Within r2SCAN-L, orthorhombic Sb2Se3 in Pnma is found to have a unit cell volume of 590.6 Å³ and a number of formula units Z of 4. Within r2SCAN+D3(BJ)-ATM, WVSiN in Pmm2, no. 25 is found to have a unit cell volume of 48.17 Å³, a number of formula units Z of 1 and a volume per atom of 12.04 Å³. Within vdW-DF3-opt2, TlCdSbBr6 in P312 is found to have a unit cell volume (9 atoms) of 314.6 Å³. Tl3Ga3SeS2Te3 in P1, no. 1 was studied in r2SCAN+D3(BJ), where its unit cell volume (12 atoms) equals 354.0 Å³. Ti3Te2 in I4/mmm, no. 139 was studied in r²SCAN, where its unit cell volume equals 228.8 Å³ and its number of formula units Z equals 2. Within r²SCAN, Mg2Ga2O3 in P21/m is found to have a unit cell volume (42 atoms) of 502.3 Å³ and a volume per atom of 11.96 Å³. MgAg2 in Cmcm was studied in PBEsol, where its unit cell volume (Z = 4) equals 206.7 Å³ and its volume per atom equals 17.22 Å³. VPt3 in Fmmm, no. 69 was studied in PBEsol, where its unit cell volume (16 atoms) equals 230.5 Å³. Within rigid-ion Morse (force field), GeSiO4 in P21/c, no. 14 is found to have a unit cell volume of 106.5 Å³ and a number of formula units Z of 2. Th11Os14Ta4B2O20 in I4/mmm, no. 139 was studied in r²SCAN, where its unit cell volume equals 1511 Å³, its number of atoms in the cell equals 102 and its volume per atom equals 14.81 Å³. PtMgO2 in R-3m, no. 166 was studied in PBEsol, where its unit cell volume (hexagonal axes) equals 134.1 Å³ and its number of formula units Z equals 3. Within r²SCAN, Pt3Te8 in R-3, no. 148 is found to have a unit cell volume (hexagonal axes, Z = 3) of 860.9 Å³. Ba2CdGa in Fm-3m, no. 225 was studied in LDA, where its unit cell volume equals 512.8 Å³ and its number of atoms in the cell equals 16. Within PBE, K3MnTe4Br in I4/mcm is found to have a unit cell volume (Z = 4) of 1489 Å³. Within r²SCAN, delta-TiCu is found to have a unit cell volume (2 atoms) of 28.04 Å³. B1 InN was studied in PBEsol, where its unit cell volume equals 100.5 Å³ and its number of formula units Z equals 4. Zn2Mg2S3Se in Pmm2, no. 25 was studied in LDA, where its unit cell volume equals 171.5 Å³ and its number of formula units Z equals 1. Within r²SCAN, Co3Pt in Pmm2, no. 25 is found to have a unit cell volume of 48.32 Å³ and a number of atoms in the cell of 4. Within PBE, MnPdCo2 in P4mm is found to have a unit cell volume of 101.9 Å³ and a number of formula units Z of 2. AgCuAlGaSe2Te2 in C2 was studied in PET-MAD-S 1.6 (machine-learned potential), where its unit cell volume (16 atoms) equals 416.7 Å³. BeZnO2 in I-42d, no. 122 was studied in r2SCAN-L, where its unit cell volume (16 atoms) equals 145.1 Å³ and its volume per atom equals 9.071 Å³. Within r2SCAN+rVV10, C12H12BrIO2 in P-1 is found to have a unit cell volume (Z = 2) of 637.3 Å³. Within r2SCAN+rVV10, BaCdSi4S10 in I-4, no. 82 is found to have a unit cell volume (32 atoms) of 921.0 Å³. Within r²SCAN, RhPtNi2 in I-4m2 is found to have a unit cell volume (Z = 2) of 102.5 Å³.